Computed values

- AgTiVO5 in Pmn2_1: r2SCAN cell volume V 202.1 Å³, number of formula units Z 2
- Ni12In3Sn in P4/mmm: PBEsol volume of the conventional unit cell 199.6 Å³, number of formula units Z 1
- Ir2Cu3Al3 in P-6m2: PBE unit-cell volume (8 atoms) 118.2 Å³
- BaAu2SiS4 in C222_1: HSEsol volume of the conventional unit cell (32 atoms) 752.6 Å³